{"compound": "MgTi3S6", "space_group": "P-3m1, No. 164", "method": "r²SCAN+rVV10", "solar absorptance of an opaque sample [%]": 70, "T_vis of a 10 nm film [%]": 51, "hyperbolic bandwidth [eV]": 0.00, "mean imaginary part of the interband dielectric function from 800 to 2500 nm": 7.5}
{"compound": "La4Ge2C", "space_group": "Cmce", "method": "DFT-r2SCAN", "solar absorptance of an opaque sample [%]": 55, "T_vis of a 10 nm film [%]": 32, "hyperbolic bandwidth [eV]": 0.00, "mean imaginary part of the interband dielectric function from 800 to 2500 nm": 19}